When InAsS4 [No. 10] is calculated with r2SCAN+rVV10 (remark: without scattering by electrons), the BTE-calculated LTC along the a axis at 300 K using r2SCAN is 7.01 W/m·K, the κ_lat,b (300 K, BTE, r2SCAN) is 6.58 W/m·K, the lattice thermal conductivity κL in the c direction at 300 K from the phonon BTE with the r2SCAN functional is 1.66 W/m·K, the isotope-pure κph at T = 300 K, averaged over directions (BTE, r2SCAN) is 5.09 W/m·K and the lattice thermal conductivity along the most conductive direction at 300 K (dispersion-corrected r2SCAN) is 7.0 W/m·K.

We ran r2SCAN+rVV10 on BaCu2GeS4 [No. 152] and found that its BTE-calculated LTC along the a axis at 300 K using r2SCAN is 2.18 W/m·K, its κ_lat,b (300 K, BTE, r2SCAN) is 2.18 W/m·K, its lattice thermal conductivity κL in the c direction at 300 K from the phonon BTE with the r2SCAN functional is 2.13 W/m·K, its MFP below which phonons contribute 50% of κ_lat at 300 K (r²SCAN, BTE) is 68.3 nm, its isotope-pure κph at T = 300 K, averaged over directions (BTE, r2SCAN) is 2.17 W/m·K and its fractional four-phonon contribution to the inverse lifetime of heat-carrying phonons at 300 K from Boltzmann transport theory at the r2SCAN level is 7.0 %.

When LiYSiO4 [No. 14] is calculated with DFT (r2SCAN), the BTE-calculated LTC along the a axis at 300 K using r2SCAN is 8.06 W/m·K, the κ_lat,b (300 K, BTE, r2SCAN) is 6.95 W/m·K, the lattice thermal conductivity κL in the c direction at 300 K from the phonon BTE with the r2SCAN functional is 5.94 W/m·K, the MFP below which phonons contribute 50% of κ_lat at 300 K (r²SCAN, BTE) is 42.3 nm, the isotope-pure κph at T = 300 K, averaged over directions (BTE, r2SCAN) is 6.85 W/m·K and the fractional four-phonon contribution to the inverse lifetime of heat-carrying phonons at 300 K from Boltzmann transport theory at the r2SCAN level is 4.1 %.

We ran r2SCAN+rVV10 on CdAlSbSe [No. 160] and found that its BTE-calculated LTC along the a axis at 300 K using r2SCAN is 9.37 W/m·K, its κ_lat,b (300 K, BTE, r2SCAN) is 9.37 W/m·K, its lattice thermal conductivity κL in the c direction at 300 K from the phonon BTE with the r2SCAN functional is 7.72 W/m·K, its MFP below which phonons contribute 50% of κ_lat at 300 K (r²SCAN, BTE) is 71.8 nm, its isotope-pure κph at T = 300 K, averaged over directions (BTE, r2SCAN) is 9.01 W/m·K and its fractional four-phonon contribution to the inverse lifetime of heat-carrying phonons at 300 K from Boltzmann transport theory at the r2SCAN level is 19.5 %.

When hexagonal FeInO3 is calculated with DFT (r2SCAN) (remark: without scattering by spins), the BTE-calculated LTC along the a axis at 300 K using r2SCAN is 20.19 W/m·K, the κ_lat,b (300 K, BTE, r2SCAN) is 20.19 W/m·K, the lattice thermal conductivity κL in the c direction at 300 K from the phonon BTE with the r2SCAN functional is 17.59 W/m·K, the isotope-pure κph at T = 300 K, averaged over directions (BTE, r2SCAN) is 19.37 W/m·K and the largest principal value of the r2SCAN BTE lattice thermal conductivity tensor at 300 K is 20.19 W/m·K.

We ran DFT (r2SCAN) on SrTi(BO3)2 [R-3] and found that its BTE-calculated LTC along the a axis at 300 K using r2SCAN is 6.58 W/m·K, its κ_lat,b (300 K, BTE, r2SCAN) is 6.58 W/m·K, its lattice thermal conductivity κL in the c direction at 300 K from the phonon BTE with the r2SCAN functional is 3.41 W/m·K, its MFP below which phonons contribute 50% of κ_lat at 300 K (r²SCAN, BTE) is 19.9 nm, its isotope-pure κph at T = 300 K, averaged over directions (BTE, r2SCAN) is 5.58 W/m·K and its fractional four-phonon contribution to the inverse lifetime of heat-carrying phonons at 300 K from Boltzmann transport theory at the r2SCAN level is 7.3 %.